r2SCAN predicts that the 193Ir nuclear gamma resonance (NGR) spectrum of CuIr5Zr6 (space group Immm) has a mean IS (vs. metallic Ir) of 1.57 mm/s.

r2SCAN predicts that the 193Ir Mössbauer spectrum of WCrIr6 (space group P4/mmm) has a mean IS (vs. metallic Ir) of 0.51 mm/s.

r2SCAN gives the 193Ir nuclear gamma resonance (NGR) spectrum of Ir3Ti4V (space group Pmmm) a mean IS (vs. metallic Ir) of 1.47 mm/s.

r2SCAN predicts that the 193Ir nuclear gamma resonance (NGR) spectrum of Ir5NiS8 (space group F-43m) has a mean IS (vs. metallic Ir) of -0.46 mm/s.

r2SCAN predicts that the 193Ir nuclear gamma resonance (NGR) spectrum of Ga6Ir5Ru (space group Immm) has a mean IS (vs. metallic Ir) of -1.19 mm/s.

r2SCAN gives the 193Ir nuclear gamma resonance (NGR) spectrum of In3Ir2SnSr2 (space group Cm) a mean IS (vs. metallic Ir) of 0.16 mm/s.